Calculated properties

Formula & Symmetry & System & Functional & Result \\
\hline
ordered La3AsTe0.5S1.5 & C2/m & - & r2SCAN+rVV10 & single-crystal elastic constant C46 -12.1 GPa \\
zinc blende HgSe & - & n-type carriers & HSE06 + spin-orbit coupling & highest power factor normalised by the relaxation time at 300 K 0.67 ×10¹⁰ W/(m K² s); highest power factor normalised by the relaxation time at 600 K 2.0 ×10¹⁰ W/(m K² s); highest power factor normalised by the relaxation time at 900 K 4.0 ×10¹⁰ W/(m K² s) \\
Y4Ga2O9 & P21/c & - & DFT-r2SCAN & root-mean-square displacement of oxygen atoms along a at 298 K 0.083 angstrom; b-axis RMS displacement of O at 298 K 0.082 angstrom; root mean square atomic displacement (O, ∥ c, 298 K) 0.090 angstrom \\
Ti2CuGa & P4/mmm & - & DFT-r2SCAN & reflectance at a wavelength of 450 nm 50 %; reflectance at a wavelength of 550 nm 47 %; reflectance at a wavelength of 633 nm 51 %; reflectance at a wavelength of 650 nm 52 % \\